DFT results

Compound	Space group	Method	Result
Ga3PAs2	P3m1, No. 156	GFN1-xTB (tight binding)	conventional cell volume 141.1 Å³; number of formula units Z 1; volume per atom 23.52 Å³
Sc2HfZr3Al6	Imm2	DFT (PBEsol)	conventional cell volume 448.7 Å³; number of formula units Z 2
Sc2RhGa	Fm-3m	r2SCAN meta-GGA	conventional cell volume 282.6 Å³; number of formula units Z 4
PdPtCl4	Pc, No. 7	MACE-MPA-0+D3(BJ) (machine-learned potential)	conventional cell volume (12 atoms) 270.8 Å³
α-Bi	-	r2SCAN0	conventional cell volume (hexagonal axes, 6 atoms) 220.4 Å³
ZnGaAl	I4mm, No. 107	r2SCAN meta-GGA	conventional cell volume (Z = 2) 95.22 Å³; volume per atom 15.87 Å³
fluorite-type LaH2	Fm-3m, No. 225	PET-OMAD-S (machine-learned potential)	conventional cell volume 174.9 Å³; number of atoms in the cell 12
ThTe2I2	C2/m	r2SCAN+D4	conventional cell volume 819.8 Å³; number of atoms in the cell 20
RbIn4Br5	P4, No. 75	r2SCAN+rVV10	conventional cell volume (10 atoms) 315.6 Å³
WMoCuPt	Pmmm, No. 47	PET-OMAD-S (machine-learned potential)	conventional cell volume (Z = 1) 57.04 Å³; volume per atom 14.26 Å³
In2B3NSb4	R3m, No. 160	r2SCAN meta-GGA	conventional cell volume (hexagonal axes) 618.4 Å³; number of atoms in the cell 30; volume per atom 20.61 Å³
La2RhIn4Pb2	I4/mmm, No. 139	MACE-MPA-0 (machine-learned potential)	conventional cell volume 494.5 Å³; number of atoms in the cell 18
GeSiCSn	P3m1	PBE+D3(BJ)	conventional cell volume (Z = 1) 74.44 Å³
WMo2VTe8	Pmm2, No. 25	r2SCAN+rVV10	conventional cell volume (Z = 1) 308.1 Å³; volume per atom 25.68 Å³
Na3GaCr2S6	C2/m, No. 12	r2SCAN meta-GGA	conventional cell volume (Z = 2) 433.4 Å³
LaMgRu	P-62m, No. 189	r2SCAN meta-GGA	conventional cell volume 198.0 Å³; number of atoms in the cell 9
BaSc2O4	Cmcm	PBE0	conventional cell volume (Z = 4) 375.8 Å³; volume per atom 13.42 Å³
B2 CsI	-	DFT (PBE)	conventional cell volume 95.30 Å³; number of formula units Z 1
CsNaMgCdBi2	Pmm2, No. 25	HSE06 hybrid DFT	conventional cell volume (6 atoms) 219.7 Å³
PbGe3Si2N8	R3m, No. 160	DFT (PBEsol)	conventional cell volume (hexagonal axes) 429.1 Å³; number of atoms in the cell 42
NaLiCu2O4	P-1, No. 2	DFT (PBE)	conventional cell volume 88.22 Å³; number of formula units Z 1
Ba5YC6	C2/m, No. 12	MACE-MPA-0 (machine-learned potential)	conventional cell volume 590.0 Å³; number of formula units Z 2; volume per atom 24.58 Å³
BaSrIn2N2	Imma, No. 74	rev-vdW-DF2	conventional cell volume (24 atoms) 551.6 Å³
La4AuPS2	P2/m, No. 10	r2SCAN+rVV10	conventional cell volume 215.6 Å³; number of formula units Z 1